Computed values

Nb₂Se [C2/m, monoclinic]
functional: r²SCAN
bulk resistivity at room temperature: 110.0 μΩ·cm

rock-salt SrO
functional: HSE06
θD from elastic constants: 439.4 K
measured: Debye temperature 446 K (rock salt, calorimetric, from very high temperature heat capacity)

CuSb3(PO4)6 [R3]
functional: r²SCAN
specific heat capacity at constant volume cV (T = 298 K): 0.540 J/g·K

SrIr2B2 [Fddd], +1.5% biaxial strain in the (001) plane
functional: OFR2
near-Fermi-level density of states (DOS, window half-width ≈ 0.2 eV): 0.189 states/eV per atom

Nb4Mo3Mn [P4/mmm]
functional: r²SCAN
average net Bader charge per Nb atom: 0.55 e
average net Bader charge per Mo atom: -0.59 e
average net Bader charge per Mn atom: -0.44 e

In₂HfI₆ [R3̄, rhombohedral]
functional: r²SCAN+rVV10
dNN(Hf–I): 2.84 Å
dNN(In–I): 3.42 Å

In₂Ga₂NAs₃ [P3m1, trigonal]
functional: r²SCAN
lattice parameter along the a axis: 3.974 Å
c: 13.22 Å
mass density: 5.580 g/cm^3
mean nearest-neighbor separation: 2.370 Å

BaCu(CO₃)₂ [P1̄, triclinic]
functional: r²SCAN+U
size of the Cu NMR quadrupolar coupling CQ: 69.3 MHz
highest-frequency Cu NQR line: 34.7 MHz
carbon electric field gradient (Vzz): 2.94 ×10²¹ V/m²
EFG asymmetry (C): 0.31